Q: What does GGA-PBE give for ordered CdS₀.₅Se₀.₅ [No. 115] (-2.4% equibiaxial strain in (001), other strain components zero)?
A: The hole mass (harmonic mean over directions) is 0.215 m_e, the energy relative to the unstrained cell is 11.79 meV/atom and the mean in-plane stress, positive in tension is -2.824 GPa.

Q: What does r²SCAN give for NaRhGeO4 [Pmc21]?
A: The volume is 10.1 Å³ per atom.

Q: What does r²SCAN give for Au2 Ga2 Sn1 [No. 194]?
A: The net moment is 0.00 μB per atom.

Q: What does r²SCAN give for Ba2 Nb1 O6 Tl1 [No. 87]?
A: The density is 7.42 g/cm³, the energy above competing phases is -28 meV/atom and the cohesive energy is 5.57 eV/atom.

Q: What does GFN1-xTB (tight binding) give for Al2 As1 Ga1 P2 [No. 156] ((0001) plane strained biaxially by +1%)?
A: The energy relative to the unstrained cell is 1.767 meV/atom and the mean in-plane stress, positive in tension is 1.294 GPa.

Task: estimate the GGA-PBEsol result for PdAgSnSb [P3m1].
Answer: energy of formation -0.26 eV per atom

Q: What does GGA-PBEsol give for dilithium cyanamide [No. 139] (at a pressure of 6 GPa)?
A: The hole mass (harmonic mean over directions) is 1.012 m_e, the elastic constant C11 is 78.64 GPa, the elastic constant C12 is 58.31 GPa, the elastic constant C13 is 70.91 GPa and the elastic constant C33 is 195.0 GPa.

Q: What does phonons alone in r2SCAN, at 300 K give for Al1 La1 Si2 [No. 164]?
A: The mean free path of electrons at 300 K in r2SCAN is 9.1 nm.

Q: What does GGA-PBE give for ordered Ga₀.₅Al₀.₅N [No. 156]?
A: The mean electron mass is 0.23 electron masses.

Task: estimate the GGA-PBE result for TaNbW2 [P4/mmm].
Answer: volume 17.0 Å³ per atom

Q: What does r2SCAN+rVV10 give for Ba1 P2 Se4 Si3 [No. 5]?
A: The density is 4.04 g/cm³, the energy above competing phases is 26 meV/atom and the cohesive energy is 4.24 eV/atom.

Task: estimate the DFT-LDA result for the (010) surface of Ge5STe4 [Cm] (6.1 Å film).
Answer: surface energy 0.53 J/m²